orthorhombic Hg$_{2}$ZnS$_{3}$ in Cmc2$_{1}$, v$_{\mathrm{Zn}}$
functional: r²SCAN with HSE06 band edges
remark: further charges may be stable
ZPL energy for hole capture by the +1 charge state: 0.81 eV
Franck–Condon shift for hole capture at charge +1: 1.09 eV

orthorhombic dimagnesium silicate (Mg$_{2}$SiO$_{4}$) in Cmc2$_{1}$, v$_{\mathrm{O}}$, on the 4a site, fractional coordinates 0, 0.29, 0.64
functional: r²SCAN with HSE06 band edges
remark: further charges may be stable
ZPL energy for hole capture by the +1 charge state: 3.79 eV
Franck–Condon shift for hole capture at charge +1: 1.75 eV
average phonon energy for hole capture in charge state +1: 69 meV
lower-bound Huang-Rhys factor for capture of a hole by the defect with charge +1: 25.3
classical hole capture barrier (q = +1): 0.59 eV
emission maximum assuming radiative hole capture by a center of charge +1: 2.04 eV

beta-magnesium molybdate in C2/m, N$_{\mathrm{O}}$, lattice site 4i, frac. coords [0.14, 0, 0.04]
functional: r²SCAN with HSE06 band edges
ZPL energy for electron capture by the 0 charge state: 3.22 eV
Franck–Condon relaxation energy on electron trapping by the 0 charge state: 1.02 eV
mean phonon energy of the q → q − 1 electron-capture transition with q = 0: 72 meV
S (Huang–Rhys, lower bound) for e⁻ capture at q = 0: 14.1
classical barrier for nonradiative electron capture in the 0 charge state: 1.19 eV
peak emission energy E$_{em}$ for electron capture at charge 0 (if radiative): 2.20 eV

orthorhombic AgZnPS$_{4}$ in Pna2$_{1}$, Al$_{\mathrm{Zn}}$
functional: r²SCAN with HSE06 band edges
remark: further charges may be stable
ZPL energy for hole capture by the -1 charge state: 2.44 eV
Franck–Condon shift for hole capture at charge -1: 0.63 eV
average phonon energy for hole capture in charge state -1: 33 meV
lower-bound Huang-Rhys factor for capture of a hole by the defect with charge -1: 19.1
classical hole capture barrier (q = -1): 1.30 eV
emission maximum assuming radiative hole capture by a center of charge -1: 1.81 eV